First-principles data

Ba2Mn(OH)6 (P2_1/c, No. 14) was studied in r²SCAN+U (remark: without LO-TO splitting), where its highest zone-center phonon equals 3716 cm-1. Within PET-OMat-S (machine-learned potential), Ti2InC (R3m, No. 160) (remark: without LO-TO splitting) is found to have a highest zone-center phonon of 630 cm-1. Sc2SnO5 (Amm2, No. 38) was studied in r²SCAN (remark: without LO-TO splitting), where its highest zone-center phonon equals 751 cm-1. Within PET-MAD-S 1.6 (machine-learned potential), HgPbF6 (R-3) (remark: without LO-TO splitting) is found to have a highest zone-center phonon of 520 cm-1. Within PBEsol, Ta2InC (R3m) (remark: without LO-TO splitting) is found to have a highest zone-center phonon of 674 cm-1. BaC2O2N2 (R-3c, No. 167) was studied in r²SCAN (remark: without LO-TO splitting), where its highest zone-center phonon equals 1556 cm-1. BeCd3Se4 (I-42m) (on the lattice of BeZn3Se4) was studied in r²SCAN (remark: without LO-TO splitting), where its highest zone-center phonon equals 601 cm-1. Within MACE-MPA-0 (machine-learned potential), ε-Au3In (+0.75% biaxial strain in the (001) plane) (remark: without LO-TO splitting) is found to have a highest zone-center phonon of 123 cm-1.